{"compound": "NbNiP", "space_group": "Pnma", "method": "r²SCAN", "percent change of axes for 1 percent of volume (a)": 0.34, "percent change of axes for 1 percent of volume (b)": 0.29, "percent change of axes for 1 percent of volume (c)": 0.38}
{"compound": "Ba2YFe3O8", "space_group": "P4/mmm, #123", "method": "r²SCAN+U", "percent change of axes for 1 percent of volume (a)": 0.23, "percent change of axes for 1 percent of volume (c)": 0.55}
{"compound": "CeCoIn5", "space_group": "P4/mmm, #123", "method": "r²SCAN", "percent change of axes for 1 percent of volume (a)": 0.37, "percent change of axes for 1 percent of volume (c)": 0.26}
{"compound": "DyPdPb", "space_group": "P-62m, #189", "method": "r²SCAN", "percent change of axes for 1 percent of volume (a)": 0.29, "percent change of axes for 1 percent of volume (c)": 0.43}
{"compound": "ZrGe2", "space_group": "Cmcm, #63", "method": "r²SCAN", "percent change of axes for 1 percent of volume (a)": 0.30, "percent change of axes for 1 percent of volume (b)": 0.43, "percent change of axes for 1 percent of volume (c)": 0.27}
{"compound": "CdP2", "space_group": "Pna21", "method": "r²SCAN", "percent change of axes for 1 percent of volume (a)": 0.27, "percent change of axes for 1 percent of volume (b)": 0.35, "percent change of axes for 1 percent of volume (c)": 0.39}
{"compound": "Ba2MgSi2O7", "space_group": "P-421m", "method": "r²SCAN", "percent change of axes for 1 percent of volume (a)": 0.32, "percent change of axes for 1 percent of volume (c)": 0.36}
{"compound": "chalcopyrite CdSnAs2", "method": "r²SCAN+rVV10", "percent change of axes for 1 percent of volume (a)": 0.33, "percent change of axes for 1 percent of volume (c)": 0.34}